Sr₂Rh₄InGa₃ (P4̄m2) was studied in r2SCAN, where its plasma energy ħω_p equals 3.39 eV, its Fermi-surface rms average of vF equals 4.64 ×10⁵ m/s, its ρ0λ product equals 21.1 ×10⁻¹⁶ Ω m², its ħω_p,min equals 2.38 eV, its maximum Drude plasma frequency equals 3.79 eV and its product of resistivity and electron mean free path along the most favourable axis equals 17.0 ×10⁻¹⁶ Ω m².
La2PdAu3Al4 (P-4m2) was studied in r2SCAN, where its plasma energy ħω_p equals 4.02 eV, its Fermi-surface rms average of vF equals 4.97 ×10⁵ m/s, its ρ0λ product equals 16.0 ×10⁻¹⁶ Ω m², its ħω_p,min equals 1.91 eV, its maximum Drude plasma frequency equals 4.73 eV and its product of resistivity and electron mean free path along the most favourable axis equals 11.7 ×10⁻¹⁶ Ω m².